DFT results

Mg₂SnO₄ [Imma] by r2SCAN meta-GGA => mean atomic volume 11.4 Å³ per atom